First-principles data

DFT-PBEsol gives ZnCu2SiS2Se2 (P1) (remark: doubtful: it relaxed to a cell whose proportions differ from the given one's by over 8%) a unit-cell volume of 152.2 Å³ and a number of atoms in the cell of 8.

DFT-r2SCAN predicts that Ga2MnSc (Cmcm) has a unit-cell volume (16 atoms) of 270.4 Å³.

PET-OMAD-S (machine-learned potential) predicts that bcc K has a unit-cell volume (2 atoms) of 140.9 Å³.

DFT-r2SCAN gives PdRb2I5 (Cmmm) a unit-cell volume (Z = 4) of 1400 Å³.

PET-OMAD-S (machine-learned potential) predicts that TaTi2Ru3 (P4/mmm) has a unit-cell volume of 87.49 Å³, a number of formula units Z of 1 and a volume per atom of 14.58 Å³.

DFT-r2SCAN gives LiVO3 (P21/c) a unit-cell volume of 466.4 Å³ and a number of formula units Z of 8.

DFT-PBE gives Mg6Se2STe3 (P-62m) a unit-cell volume of 279.4 Å³ and a number of formula units Z of 1.

HSE06+D3 predicts that InMg2CuS4 (I-42m) has a unit-cell volume of 339.8 Å³ and a number of formula units Z of 2.

r²SCAN+U predicts that Ni3Tl2F8 (C2/m) has a unit-cell volume of 415.7 Å³, a number of atoms in the cell of 26 and a volume per atom of 15.99 Å³.

DFT-HSE06 gives IrPt2Al4 (C2/m) a unit-cell volume (Z = 2) of 211.0 Å³.

vdW-DF2 gives CsHSe (P21/m) a unit-cell volume (Z = 2) of 214.9 Å³ and a volume per atom of 35.82 Å³.

DFT-r2SCAN predicts that Nb2O5 (Amm2) has a unit-cell volume (Z = 2) of 230.4 Å³ and a volume per atom of 16.46 Å³.

DFT-r2SCAN predicts that Cs2PtH6 (Fm-3m) has a unit-cell volume of 723.6 Å³, a number of formula units Z of 4 and a volume per atom of 20.10 Å³.

DFT-PBEsol predicts that Cu3In2YO6 (C2/m) has a unit-cell volume of 338.2 Å³ and a number of formula units Z of 2.

DFT-PBE predicts that Au2BeZn2 (P-6m2) has a unit-cell volume of 78.30 Å³, a number of atoms in the cell of 5 and a volume per atom of 15.66 Å³.

DFT-r2SCAN predicts that FeLaSi2 (Cmcm) has a unit-cell volume (Z = 4) of 297.6 Å³.